DFT results

Task: estimate the DFT-r2SCAN result for hexagonal PtNiLa₂P₂ [P6̄m2].
Answer: Drude plasma frequency in the a direction 3.3 eV and plasma frequency ω_p along c 1.7 eV

Task: estimate the DFT-r2SCAN result for cubic PtBaGe [P2₁3].
Answer: unscreened plasma energy ħω_pl 2.4 eV, square root of the mean-square Fermi velocity 0.54 ×10⁶ m/s, Fermi-level density of states g(E_F) summed over spin 0.21 per eV per atom, λ 0.19, λ_tr 0.18 and phonon energy ħω where cumulative λ_tr(ω) reaches λ_tr/2 12 meV

Q: What does DFT-r2SCAN give for tetragonal Al₄Au₃AgY₂ [P4̄m2]?
A: The Drude plasma frequency in the a direction is 5.8 eV and the plasma frequency ω_p along c is 4.5 eV.

Task: estimate the DFT-r2SCAN result for tetragonal Ga₅RhSc [P4/mmm].
Answer: unscreened plasma energy ħω_pl 5.3 eV, square root of the mean-square Fermi velocity 0.82 ×10⁶ m/s, Fermi-level density of states g(E_F) summed over spin 0.27 per eV per atom, λ 0.38, λ_tr 0.39 and phonon energy ħω where cumulative λ_tr(ω) reaches λ_tr/2 16 meV

Task: estimate the PBEsol+SOC result for HfMo2 [Fd-3m].
Answer: unscreened plasma energy ħω_pl 5.1 eV, square root of the mean-square Fermi velocity 0.59 ×10⁶ m/s, Fermi-level density of states g(E_F) summed over spin 0.50 per eV per atom, λ 0.28, λ_tr 0.28 and phonon energy ħω where cumulative λ_tr(ω) reaches λ_tr/2 22 meV

Q: What does DFT-r2SCAN give for orthorhombic InAuNb₄ [Cmmm]?
A: The unscreened plasma energy ħω_pl is 5.1 eV, the square root of the mean-square Fermi velocity is 0.56 ×10⁶ m/s, the Fermi-level density of states g(E_F) summed over spin is 0.56 per eV per atom, the λ is 0.45, the λ_tr is 0.46 and the phonon energy ħω where cumulative λ_tr(ω) reaches λ_tr/2 is 20 meV.

Task: estimate the DFT-PBEsol result for ScCoB4 [Pbam].
Answer: unscreened plasma energy ħω_pl 2.9 eV, square root of the mean-square Fermi velocity 0.29 ×10⁶ m/s, Fermi-level density of states g(E_F) summed over spin 0.32 per eV per atom, λ 0.35, λ_tr 0.35 and phonon energy ħω where cumulative λ_tr(ω) reaches λ_tr/2 51 meV

Task: estimate the DFT-r2SCAN result for Zr2B [R-3m].
Answer: unscreened plasma energy ħω_pl 3.7 eV, square root of the mean-square Fermi velocity 0.41 ×10⁶ m/s, Allen–Dynes logarithmically averaged phonon energy 15 meV, coupling-weighted RMS phonon energy 21 meV, electron-phonon coupling constant λ times mean square phonon energy 240 meV² and λ-weighted median phonon energy 13 meV

Q: What does DFT-r2SCAN give for PdPt2Sn4 [R-3m]?
A: The Drude plasma frequency in the a direction is 6.9 eV and the plasma frequency ω_p along c is 4.4 eV.

Q: What does PBEsol+SOC give for fluorite-type Ga₂Pt [Fm3̄m]?
A: The unscreened plasma energy ħω_pl is 7.9 eV, the square root of the mean-square Fermi velocity is 1.04 ×10⁶ m/s, the Allen–Dynes logarithmically averaged phonon energy is 8.9 meV, the coupling-weighted RMS phonon energy is 13 meV, the electron-phonon coupling constant λ times mean square phonon energy is 110 meV² and the λ-weighted median phonon energy is 7.2 meV.

Q: What does DFT-r2SCAN give for Hf2PdSb3 [P-4m2]?
A: The unscreened plasma energy ħω_pl is 4.0 eV, the square root of the mean-square Fermi velocity is 0.54 ×10⁶ m/s, the Fermi-level density of states g(E_F) summed over spin is 0.45 per eV per atom, the λ is 0.59, the λ_tr is 0.56 and the phonon energy ħω where cumulative λ_tr(ω) reaches λ_tr/2 is 11 meV.

Task: estimate the DFT-r2SCAN result for La3Ta2N6 [I4/mmm].
Answer: Drude plasma frequency in the a direction 3.5 eV and plasma frequency ω_p along c 0.30 eV

Task: estimate the DFT-r2SCAN result for BaNi2Si [Pmmn].
Answer: Drude plasma frequency in the a direction 4.3 eV, plasma frequency along the b axis 4.4 eV and plasma frequency ω_p along c 1.4 eV

Q: What does DFT-r2SCAN give for hexagonal SnCaLi [P6̄m2]?
A: The unscreened plasma energy ħω_pl is 2.5 eV, the square root of the mean-square Fermi velocity is 0.44 ×10⁶ m/s, the Fermi-level density of states g(E_F) summed over spin is 0.32 per eV per atom, the λ is 0.28, the λ_tr is 0.30 and the phonon energy ħω where cumulative λ_tr(ω) reaches λ_tr/2 is 12 meV.

Q: What does DFT-r2SCAN give for orthorhombic Lu₃BC₃ [Cmcm]?
A: The unscreened plasma energy ħω_pl is 2.1 eV, the square root of the mean-square Fermi velocity is 0.46 ×10⁶ m/s, the Allen–Dynes logarithmically averaged phonon energy is 32 meV, the coupling-weighted RMS phonon energy is 46 meV, the electron-phonon coupling constant λ times mean square phonon energy is 430 meV² and the λ-weighted median phonon energy is 40 meV.

Q: What does DFT-r2SCAN give for orthorhombic Sn₆NiTm₂ [Cmmm]?
A: The unscreened plasma energy ħω_pl is 4.7 eV, the square root of the mean-square Fermi velocity is 0.81 ×10⁶ m/s, the Fermi-level density of states g(E_F) summed over spin is 0.30 per eV per atom, the λ is 0.31, the λ_tr is 0.32 and the phonon energy ħω where cumulative λ_tr(ω) reaches λ_tr/2 is 13 meV.

Task: estimate the DFT-r2SCAN result for cubic Al₇Ga₆Y₄ [Im3̄m].
Answer: unscreened plasma energy ħω_pl 4.3 eV, square root of the mean-square Fermi velocity 0.63 ×10⁶ m/s, Fermi-level density of states g(E_F) summed over spin 0.34 per eV per atom, λ 0.42, λ_tr 0.43 and phonon energy ħω where cumulative λ_tr(ω) reaches λ_tr/2 17 meV

Q: What does DFT-r2SCAN give for tetragonal Ga₃Rh₂Ru [P4/mmm]?
A: The unscreened plasma energy ħω_pl is 4.8 eV, the square root of the mean-square Fermi velocity is 0.68 ×10⁶ m/s, the Allen–Dynes logarithmically averaged phonon energy is 15 meV, the coupling-weighted RMS phonon energy is 17 meV, the electron-phonon coupling constant λ times mean square phonon energy is 79 meV² and the λ-weighted median phonon energy is 14 meV.